{"compound": "SrOsB", "space_group": "P4/mmm", "method": "r2SCAN meta-GGA", "net spin moment [μB/atom]": 0.00}
{"compound": "BaSrTaMoO6", "space_group": "F-43m", "method": "r²SCAN+rVV10", "net spin moment [μB/atom]": 0.00}
{"compound": "Ba2PtO2", "space_group": "I4/m", "method": "HSE06 hybrid DFT", "net spin moment [μB/atom]": 0.00}
{"compound": "Cu2TaNbO6", "space_group": "R-3", "method": "r2SCAN meta-GGA", "net spin moment [μB/atom]": 0.00}
{"compound": "CaSnGeO5", "space_group": "C2/c", "method": "r²SCANh", "net spin moment [μB/atom]": 0.00}
{"compound": "Rb2LiFeF6", "space_group": "Fm-3m", "method": "r²SCAN+U", "net spin moment [μB/atom]": 0.00}
{"compound": "OsO(PO4)", "space_group": "C2/c", "method": "r2SCAN meta-GGA", "net spin moment [μB/atom]": 0.00}
{"compound": "BaIr2B2H", "space_group": "P4/mmm", "method": "r2SCAN meta-GGA", "net spin moment [μB/atom]": 0.00}
{"compound": "Ba2MnRuO6", "space_group": "I4/mmm", "method": "r²SCAN+U", "net spin moment [μB/atom]": 0.00}
{"compound": "KTlCuCl3", "space_group": "Cmcm", "method": "optB86b-vdW", "net spin moment [μB/atom]": 0.00}
{"compound": "CoNiCu", "space_group": "I4mm", "system": "biaxial ε∥ = -2%, (100) plane", "method": "GGA-PBEsol", "net spin moment [μB/atom]": 0.71}
{"compound": "LaBiNb2O8", "space_group": "P2", "method": "r2SCAN meta-GGA", "net spin moment [μB/atom]": 0.00}